Computed values

[r²SCAN+rVV10 with HSE06 band edges] monoclinic As2Se3 in P21/c, Br on Se's site, site 4e at 0.13 0.62 0.6: zero-phonon line for hole capture in charge state 0 = 1.03 eV, E_rel (h⁺ capture at q = 0) = 0.41 eV, average phonon energy for hole capture in charge state 0 = 11 meV, S (Huang–Rhys, lower bound) for h⁺ capture at q = 0 = 36.6, classical NMP hole-capture barrier (initial charge state 0) = 0.24 eV, peak emission energy E_em for hole capture at charge 0 (if radiative) = 0.62 eV
[r²SCAN with HSE06 band edges] cubic SrTiO3, Fe on the Sr site (remark: The perfect crystal gains by a distortion that a defect or a carrier set off in another calculation, so it is probably unstable at 0 K, and these numbers are for the undistorted form): no-phonon line energy for electron trapping by the defect in charge state +2 = 2.12 eV, Franck–Condon relaxation energy on electron trapping by the +2 charge state = 1.11 eV, ⟨ħω⟩ (e⁻ capture, initial q = +2) = 71 meV, lower bound on the Huang–Rhys factor S for electron capture in charge state +2 = 15.7, classical electron capture barrier ΔE_b (initial charge +2) = 0.23 eV, emission peak energy for radiative electron capture in charge state +2 = 1.01 eV
[r²SCAN with HSE06 band edges] barium lanthanum oxide BaLa2O4 in Fd-3m, #227, Ba-site vacancy: no-phonon line energy for electron trapping by the defect in charge state -1 = 3.47 eV, Franck–Condon relaxation energy on electron trapping by the -1 charge state = 1.20 eV, ⟨ħω⟩ (e⁻ capture, initial q = -1) = 41 meV, lower bound on the Huang–Rhys factor S for electron capture in charge state -1 = 29.0, classical electron capture barrier ΔE_b (initial charge -1) = 1.08 eV, emission peak energy for radiative electron capture in charge state -1 = 2.28 eV
[r²SCAN with HSE06 band edges] Ag2AlBS4 in I-4, #82, Ni on the Al site: no-phonon line energy for electron trapping by the defect in charge state 0 = 2.07 eV, Franck–Condon relaxation energy on electron trapping by the 0 charge state = 0.21 eV, ⟨ħω⟩ (e⁻ capture, initial q = 0) = 45 meV, lower bound on the Huang–Rhys factor S for electron capture in charge state 0 = 4.6, classical electron capture barrier ΔE_b (initial charge 0) = 4.22 eV, emission peak energy for radiative electron capture in charge state 0 = 1.87 eV
[DD-RSH-CAM] ordered LiTa0.25Nb0.75O3 in R3, #146, O-site vacancy, Wyckoff site 9b, x = 0.01, y = 0.38, z = 0.47 (remark: further charges may be stable): zero-phonon line for hole capture in charge state +1 = 4.77 eV, E_rel (h⁺ capture at q = +1) = 1.24 eV, average phonon energy for hole capture in charge state +1 = 77 meV, S (Huang–Rhys, lower bound) for h⁺ capture at q = +1 = 16.2, classical NMP hole-capture barrier (initial charge state +1) = 2.52 eV, peak emission energy E_em for hole capture at charge +1 (if radiative) = 3.53 eV
[r²SCAN with HSE06 band edges] weberite Ca2Sb2O7, O-site vacancy, site multiplicity 8, Wyckoff letter h, frac. coords 0 0.09 0.27 (remark: further charges may be stable): zero-phonon line for hole capture in charge state 0 = 2.35 eV, average phonon energy for hole capture in charge state 0 = 52 meV, classical NMP hole-capture barrier (initial charge state 0) = 0.22 eV
[r²SCAN with HSE06 band edges] orthorhombic BiVO4, Ni on the vanadium site (remark: further charges may be stable): zero-phonon line for hole capture in charge state -3 = 1.98 eV, E_rel (h⁺ capture at q = -3) = 0.78 eV, average phonon energy for hole capture in charge state -3 = 55 meV, S (Huang–Rhys, lower bound) for h⁺ capture at q = -3 = 14.3, classical NMP hole-capture barrier (initial charge state -3) = 0.46 eV, peak emission energy E_em for hole capture at charge -3 (if radiative) = 1.20 eV
[HSE] orthorhombic BaTiO3, La on the Ba site (remark: further charges may be stable; By its imaginary polar vibration the perfect crystal would distort at 0 K, and these numbers are for the undistorted form): zero-phonon line for hole capture in charge state 0 = 3.54 eV, E_rel (h⁺ capture at q = 0) = 0.95 eV, average phonon energy for hole capture in charge state 0 = 78 meV, S (Huang–Rhys, lower bound) for h⁺ capture at q = 0 = 12.3, classical NMP hole-capture barrier (initial charge state 0) = 1.76 eV, peak emission energy E_em for hole capture at charge 0 (if radiative) = 2.59 eV
[r²SCAN with HSE06 band edges] K3Zn2F7 in I4/mmm, K on Zn's site (remark: further charges may be stable): no-phonon line energy for electron trapping by the defect in charge state 0 = 4.86 eV, Franck–Condon relaxation energy on electron trapping by the 0 charge state = 1.52 eV, ⟨ħω⟩ (e⁻ capture, initial q = 0) = 64 meV, lower bound on the Huang–Rhys factor S for electron capture in charge state 0 = 23.7, classical electron capture barrier ΔE_b (initial charge 0) = 1.84 eV, emission peak energy for radiative electron capture in charge state 0 = 3.34 eV
[r²SCAN with HSE06 band edges] SrZrF6 in Cmme, Al on Zr's site (remark: further charges may be stable): no-phonon line energy for electron trapping by the defect in charge state 0 = 6.67 eV, Franck–Condon relaxation energy on electron trapping by the 0 charge state = 2.62 eV, ⟨ħω⟩ (e⁻ capture, initial q = 0) = 51 meV, lower bound on the Huang–Rhys factor S for electron capture in charge state 0 = 51.1, classical electron capture barrier ΔE_b (initial charge 0) = 1.57 eV, emission peak energy for radiative electron capture in charge state 0 = 4.05 eV
[r²SCAN with HSE06 band edges] barium silver scandium sulfide BaAgScS3 in Pnma, #62, Sc antisite on the Ba site (remark: further charges may be stable): zero-phonon line for hole capture in charge state 0 = 1.62 eV, E_rel (h⁺ capture at q = 0) = 0.30 eV, average phonon energy for hole capture in charge state 0 = 33 meV, S (Huang–Rhys, lower bound) for h⁺ capture at q = 0 = 9.1, classical NMP hole-capture barrier (initial charge state 0) = 1.45 eV, peak emission energy E_em for hole capture at charge 0 (if radiative) = 1.32 eV
[r²SCAN with HSE06 band edges] γ-Mg2GeO4, Ge antisite on the Mg site (remark: further charges may be stable): zero-phonon line for hole capture in charge state 0 = 3.87 eV, E_rel (h⁺ capture at q = 0) = 1.28 eV, average phonon energy for hole capture in charge state 0 = 66 meV, S (Huang–Rhys, lower bound) for h⁺ capture at q = 0 = 19.6, classical NMP hole-capture barrier (initial charge state 0) = 1.31 eV, peak emission energy E_em for hole capture at charge 0 (if radiative) = 2.59 eV
[r²SCAN with HSE06 band edges] 4H-SiC, Cu on the C site, 2a (0, 0, 0.19) (remark: further charges may be stable): no-phonon line energy for electron trapping by the defect in charge state +2 = 1.79 eV, Franck–Condon relaxation energy on electron trapping by the +2 charge state = 0.48 eV, ⟨ħω⟩ (e⁻ capture, initial q = +2) = 63 meV, lower bound on the Huang–Rhys factor S for electron capture in charge state +2 = 7.7, classical electron capture barrier ΔE_b (initial charge +2) = 0.89 eV, emission peak energy for radiative electron capture in charge state +2 = 1.31 eV
[HSE] black ZnP2, Zn-site vacancy, Wyckoff 4e, x = 0.08, y = 0.25, z = 0.39 (remark: further charges may be stable): zero-phonon line for hole capture in charge state -2 = 1.01 eV, E_rel (h⁺ capture at q = -2) = 0.11 eV, average phonon energy for hole capture in charge state -2 = 32 meV, S (Huang–Rhys, lower bound) for h⁺ capture at q = -2 = 3.3, classical NMP hole-capture barrier (initial charge state -2) = 1.92 eV, peak emission energy E_em for hole capture at charge -2 (if radiative) = 0.91 eV
[r²SCAN with HSE06 band edges] BaHfSi3O9 in P-6c2, #188, Si-site vacancy: no-phonon line energy for electron trapping by the defect in charge state -1 = 3.48 eV, Franck–Condon relaxation energy on electron trapping by the -1 charge state = 1.90 eV, ⟨ħω⟩ (e⁻ capture, initial q = -1) = 82 meV, classical electron capture barrier ΔE_b (initial charge -1) = 0.33 eV, emission peak energy for radiative electron capture in charge state -1 = 1.58 eV, emission FWHM at 300 K for electron capture in charge state -1 = 0.97 eV
[r²SCAN+rVV10 with HSE06 band edges] BaLaAuSeS2 in Cmcm, Se vacancy (remark: further charges may be stable): no-phonon line energy for electron trapping by the defect in charge state +2 = 1.63 eV, Franck–Condon relaxation energy on electron trapping by the +2 charge state = 0.50 eV, ⟨ħω⟩ (e⁻ capture, initial q = +2) = 15 meV, lower bound on the Huang–Rhys factor S for electron capture in charge state +2 = 34.5, classical electron capture barrier ΔE_b (initial charge +2) = 0.63 eV, emission peak energy for radiative electron capture in charge state +2 = 1.13 eV